First-principles data

Within PET-OMat-S (machine-learned potential), WRu4Ag3 (I4/mmm) is found to have a unit-cell volume of 246.6 Å³ and a number of atoms in the cell of 16. Within r2SCAN meta-GGA, Ca3Cu4MgN4 (P-4m2) is found to have a unit cell volume of 172.1 Å³ and a number of formula units Z of 1. AuIn2 (P-3m1) was studied in DFT (PBE), where its cell volume V equals 72.99 Å³, its number of formula units Z equals 1 and its volume per atom equals 24.33 Å³. Within r2SCAN meta-GGA, K3NaPd2F9 (P-3m1) is found to have a cell volume V (15 atoms) of 225.4 Å³. In2AlSe4 (I-42m) was studied in r2SCAN meta-GGA, where its unit cell volume equals 414.3 Å³ and its number of formula units Z equals 2. TiVO4 (Cmc21) was studied in r²SCAN+rVV10, where its volume of the unit cell (Z = 8) equals 557.3 Å³. LaNi2Ge2 (I4/mmm) was studied in r2SCAN meta-GGA, where its unit cell volume equals 173.3 Å³ and its number of formula units Z equals 2. NaLi3F4 (Pm-3m) was studied in DFT-LDA, where its unit-cell volume equals 70.72 Å³ and its number of formula units Z equals 1.